Computed values

1. MgHg2S3 (space group Imm2, no. 44), at 300 kelvin: r²SCAN+rVV10 median speed of heat-carrying phonons along the lowest-κ direction 1.1 km/s, median lifetime of heat-carrying phonons along the direction of lowest thermal conductivity 6.1 ps
2. AlGeTe (space group R-3m), at 300 K: r²SCAN+rVV10 κ-weighted median phonon group velocity for transport along the most conductive direction 1.6 km/s, κ-weighted median phonon lifetime for transport along the most conductive direction 49 ps
3. Ba2Ag(BO3)2 (space group C2/m, no. 12), at 600 kelvin: DFT-r2SCAN median speed of heat-carrying phonons along the lowest-κ direction 1.4 km/s, median lifetime of heat-carrying phonons along the direction of lowest thermal conductivity 3.3 ps
4. Cu3VO6 (space group Cmc21, no. 36), at 300 kelvin: DFT-r2SCAN median speed of heat-carrying phonons along the lowest-κ direction 1.8 km/s
5. PaS2I (space group Pmmn, no. 59), at 600 kelvin: r²SCAN+rVV10 median speed of heat-carrying phonons along the lowest-κ direction 0.89 km/s, median lifetime of heat-carrying phonons along the direction of lowest thermal conductivity 12 ps
6. TlCuZrSe3 (space group Cmcm, no. 63), at 300 kelvin: DFT-r2SCAN median speed of heat-carrying phonons along the lowest-κ direction 1.5 km/s, median lifetime of heat-carrying phonons along the direction of lowest thermal conductivity 18 ps
7. CsBeCrSe3 (space group Cmcm, no. 63), at 600 kelvin: r²SCAN+rVV10 κ-weighted median phonon group velocity for transport along the most conductive direction 1.6 km/s, κ-weighted median phonon lifetime for transport along the most conductive direction 2.6 ps
8. Si2Te (space group Cmcm, no. 63), at 300 kelvin: r²SCAN+rVV10 κ-weighted median phonon group velocity for transport along the most conductive direction 2.4 km/s, κ-weighted median phonon lifetime for transport along the most conductive direction 8.9 ps
9. BaCuP2O7 (space group P-1), at 600 K: DFT-r2SCAN median speed of heat-carrying phonons along the lowest-κ direction 1.7 km/s, median lifetime of heat-carrying phonons along the direction of lowest thermal conductivity 4.3 ps
10. TaOBr2Cl (space group C2/m, no. 12), at 300 kelvin: r²SCAN+rVV10 κ-weighted median phonon group velocity for transport along the most conductive direction 4.4 km/s, κ-weighted median phonon lifetime for transport along the most conductive direction 2.5 ps
11. KYO2 (space group R-3m), at 300 K: DFT-r2SCAN median speed of heat-carrying phonons along the lowest-κ direction 2.3 km/s, median lifetime of heat-carrying phonons along the direction of lowest thermal conductivity 9.8 ps
12. GaGeAsSe (space group P3m1), at 600 K: r²SCAN+rVV10 median speed of heat-carrying phonons along the lowest-κ direction 0.91 km/s, median lifetime of heat-carrying phonons along the direction of lowest thermal conductivity 45 ps
13. Rb2PtS2 (space group Immm, no. 71), at 600 kelvin: r²SCAN+rVV10 κ-weighted median phonon group velocity for transport along the most conductive direction 2.2 km/s, κ-weighted median phonon lifetime for transport along the most conductive direction 3.7 ps
14. silver antimony sulfide (space group Pnma, no. 62), at 300 kelvin: r²SCAN+rVV10 κ-weighted median phonon group velocity for transport along the most conductive direction 1.3 km/s, κ-weighted median phonon lifetime for transport along the most conductive direction 3.2 ps
15. BaGeTeO6 (space group P-31c), at 600 K: DFT-r2SCAN κ-weighted median phonon group velocity for transport along the most conductive direction 2.1 km/s, κ-weighted median phonon lifetime for transport along the most conductive direction 4.5 ps
16. K2MoO2(P2O7) (space group C2/c, no. 15), at 300 kelvin: DFT-r2SCAN κ-weighted median phonon group velocity for transport along the most conductive direction 1.7 km/s, κ-weighted median phonon lifetime for transport along the most conductive direction 3.0 ps
17. Ge(TeO3)2 (space group P21/c), at 300 K: DFT-r2SCAN median speed of heat-carrying phonons along the lowest-κ direction 1.3 km/s, median lifetime of heat-carrying phonons along the direction of lowest thermal conductivity 24 ps
18. Ba2MgP2 (space group Cmc21, no. 36), at 300 kelvin: r²SCAN+rVV10 κ-weighted median phonon group velocity for transport along the most conductive direction 1.7 km/s, κ-weighted median phonon lifetime for transport along the most conductive direction 16 ps
19. SrMn2As2 (space group I4/mmm, no. 139), at 600 kelvin: DFT-r2SCAN κ-weighted median phonon group velocity for transport along the most conductive direction 1.4 km/s, κ-weighted median phonon lifetime for transport along the most conductive direction 2.1 ps
20. BaZnOSe (space group Cmcm), at 300 K: DFT-r2SCAN κ-weighted median phonon group velocity for transport along the most conductive direction 1.9 km/s, κ-weighted median phonon lifetime for transport along the most conductive direction 3.4 ps
21. Al5P3S3 (space group Pmm2, no. 25), at 300 kelvin: DFT-r2SCAN κ-weighted median phonon group velocity for transport along the most conductive direction 2.8 km/s, κ-weighted median phonon lifetime for transport along the most conductive direction 30 ps
22. KNaTeO3·3H2O (space group P31c, no. 159), at 300 kelvin: DFT-r2SCAN median velocity of the phonons responsible for heat conduction 2.2 km/s
23. Ni2MnPtO8 (space group P2/m, no. 10), at 600 kelvin: r²SCAN+U median speed of heat-carrying phonons along the lowest-κ direction 2.0 km/s, median lifetime of heat-carrying phonons along the direction of lowest thermal conductivity 4.3 ps
24. SrGaSbO (space group P63mc, no. 186), at 600 kelvin: DFT-r2SCAN median speed of heat-carrying phonons along the lowest-κ direction 1.4 km/s, median lifetime of heat-carrying phonons along the direction of lowest thermal conductivity 7.8 ps
25. AuInTe2 (space group I-42m, no. 121), at 300 kelvin: r²SCAN+rVV10 median speed of heat-carrying phonons along the lowest-κ direction 0.98 km/s, median lifetime of heat-carrying phonons along the direction of lowest thermal conductivity 55 ps
26. C49 zirconium disilicide, at 600 kelvin: DFT-r2SCAN κ-weighted median phonon group velocity for transport along the most conductive direction 2.8 km/s, κ-weighted median phonon lifetime for transport along the most conductive direction 4.4 ps
27. uranium nitride chloride (space group P4/nmm, no. 129), at 300 kelvin: DFT-r2SCAN median speed of heat-carrying phonons along the lowest-κ direction 1.0 km/s, median lifetime of heat-carrying phonons along the direction of lowest thermal conductivity 16 ps
28. RbEuSiS4 (space group P212121, no. 19), at 600 kelvin: r²SCAN+rVV10 κ-weighted median phonon group velocity for transport along the most conductive direction 1.5 km/s, κ-weighted median phonon lifetime for transport along the most conductive direction 4.3 ps
29. Cu(O2)F (space group C2221, no. 20), at 300 kelvin: r²SCAN+rVV10 median speed of heat-carrying phonons along the lowest-κ direction 1.6 km/s, median lifetime of heat-carrying phonons along the direction of lowest thermal conductivity 7.4 ps
30. orthorhombic zirconium(IV) nitride, at 300 kelvin: DFT-r2SCAN median speed of heat-carrying phonons along the lowest-κ direction 2.4 km/s, median lifetime of heat-carrying phonons along the direction of lowest thermal conductivity 9.8 ps
31. ζ-V2O5 (space group C2/m), at 300 K: DFT-r2SCAN median speed of heat-carrying phonons along the lowest-κ direction 2.2 km/s, median lifetime of heat-carrying phonons along the direction of lowest thermal conductivity 16 ps
32. IrSF (space group R3m, no. 160), at 600 kelvin: r²SCAN+rVV10 κ-weighted median phonon group velocity for transport along the most conductive direction 2.5 km/s, κ-weighted median phonon lifetime for transport along the most conductive direction 12 ps